Computed values

Mg3Ga2Se6 [C2], temperature: 300
functional: r2SCAN
r2SCAN-BTE phonon thermal conductivity at 300 K, maximised over all directions: 7.61 W/m-K
average lattice thermal conductivity κL at 300 K without isotope scattering (Boltzmann transport equation, r2SCAN): 6.72 W/m-K
fractional four-phonon contribution to the inverse lifetime of heat-carrying phonons at 300 K from Boltzmann transport theory at the r2SCAN level: 8.0 %
phonon mean free path at 50% cumulative lattice thermal conductivity at 300 K (BTE, r2SCAN): 90.7 nm
κph,a (300 K, r2SCAN BTE): 5.79 W/m-K
r2SCAN lattice thermal conductivity κL in the b direction at 300 K from the phonon Boltzmann equation: 6.36 W/m-K